Calculated properties

1. NaEuCu2F8 in I422: r2SCAN centroid of the Na-projected phonon DOS 180 cm^-1, centroid of the Eu-projected phonon DOS 145 cm^-1, centroid of the Cu-projected phonon DOS 216 cm^-1, centroid of the F-projected phonon DOS 287 cm^-1
2. Cs3Nb2Br9 in P6_3/mmc: r2SCAN+rVV10 centroid of the Cs-projected phonon DOS 53 cm^-1, centroid of the Nb-projected phonon DOS 189 cm^-1, centroid of the Br-projected phonon DOS 107 cm^-1
3. CaMgCoF6 in P-31c: r2SCAN+U centroid of the Ca-projected phonon DOS 227 cm^-1, centroid of the Mg-projected phonon DOS 352 cm^-1, centroid of the Co-projected phonon DOS 222 cm^-1, centroid of the F-projected phonon DOS 288 cm^-1
4. Sc2S3 in C2/c: r2SCAN centroid of the Sc-projected phonon DOS 208 cm^-1, centroid of the S-projected phonon DOS 237 cm^-1
5. ThIr3B2 in P6/mmm: r2SCAN centroid of the Th-projected phonon DOS 90 cm^-1, centroid of the Ir-projected phonon DOS 122 cm^-1, centroid of the B-projected phonon DOS 438 cm^-1
6. FeCrTeO6 in P4_2nm: r2SCAN+U centroid of the Fe-projected phonon DOS 252 cm^-1, centroid of the Cr-projected phonon DOS 314 cm^-1, centroid of the Te-projected phonon DOS 258 cm^-1, centroid of the O-projected phonon DOS 481 cm^-1
7. monoclinic Gd2Mo3O12: r2SCAN centroid of the Gd-projected phonon DOS 127 cm^-1, centroid of the Mo-projected phonon DOS 284 cm^-1, centroid of the O-projected phonon DOS 443 cm^-1
8. HfFeRuSn in F-43m: r2SCAN phonon band center 173 cm^-1, first-moment Debye temperature 331 K, widest gap in the phonon density of states 0 cm^-1, energy of zero-point lattice vibrations 32.1 meV per atom, isochoric specific heat capacity (298 K) 0.207 J/(g K)
9. C40 TiSi2 in P6_222: r2SCAN centroid of the Ti-projected phonon DOS 277 cm^-1, centroid of the Si-projected phonon DOS 274 cm^-1
10. PbBi4Te7 in P-3m1: r2SCAN+rVV10 centroid of the Pb-projected phonon DOS 59 cm^-1, centroid of the Bi-projected phonon DOS 68 cm^-1, centroid of the Te-projected phonon DOS 91 cm^-1
11. Sr4SbNTe in Cmcm: r2SCAN+rVV10 centroid of the Sr-projected phonon DOS 111 cm^-1, centroid of the Sb-projected phonon DOS 92 cm^-1, centroid of the N-projected phonon DOS 340 cm^-1, centroid of the Te-projected phonon DOS 82 cm^-1
12. C8H6O6Pb in P-1: r2SCAN+rVV10 centroid of the Pb-projected phonon DOS 73 cm^-1, centroid of the H-projected phonon DOS 1673 cm^-1, centroid of the C-projected phonon DOS 906 cm^-1, centroid of the O-projected phonon DOS 472 cm^-1
13. Sr5O(PO4)3 in P6_3/m: r2SCAN centroid of the Sr-projected phonon DOS 138 cm^-1, centroid of the P-projected phonon DOS 640 cm^-1, centroid of the O-projected phonon DOS 463 cm^-1
14. fluorite-type SrCl2 in Fm-3m: r2SCAN+rVV10 centroid of the Sr-projected phonon DOS 108 cm^-1, centroid of the Cl-projected phonon DOS 155 cm^-1
15. NiMn2Ti3(PO4)6 in R3: r2SCAN+U centroid of the Ni-projected phonon DOS 226 cm^-1, centroid of the Mn-projected phonon DOS 158 cm^-1, centroid of the Ti-projected phonon DOS 337 cm^-1, centroid of the P-projected phonon DOS 643 cm^-1, centroid of the O-projected phonon DOS 507 cm^-1
16. Ca2(BO3)Cl in P21/c: r2SCAN centroid of the Ca-projected phonon DOS 220 cm^-1, centroid of the B-projected phonon DOS 896 cm^-1, centroid of the O-projected phonon DOS 475 cm^-1, centroid of the Cl-projected phonon DOS 155 cm^-1
17. Tm6ReO12 in R-3: r2SCAN centroid of the Tm-projected phonon DOS 140 cm^-1, centroid of the Re-projected phonon DOS 192 cm^-1, centroid of the O-projected phonon DOS 432 cm^-1